{"compound": "trigonal Sn₃Se₄Te₂", "space_group": "P3̄m1, trigonal", "method": "LDA", "volume of the conventional unit cell [Å³]": 235.7, "number of atoms in the cell": 9, "volume per atom [Å³]": 26.19}
{"compound": "monoclinic Hg₂ZnSSe₂", "space_group": "Cm, monoclinic", "method": "r2SCAN+D4", "volume of the conventional unit cell (12 atoms) [Å³]": 306.0}
{"compound": "stannite Cu₂FeSnS₄", "method": "PBEsol", "remark": "not the ground state", "volume of the conventional unit cell (16 atoms) [Å³]": 304.6, "volume per atom [Å³]": 19.04}
{"compound": "3R-CuAlO₂", "method": "PBEsol", "remark": "doubtful: it relaxed to a cell whose proportions differ from the given one's by over 8%", "volume of the conventional unit cell (hexagonal axes) [Å³]": 118.9, "number of atoms in the cell": 12, "volume per atom [Å³]": 9.906}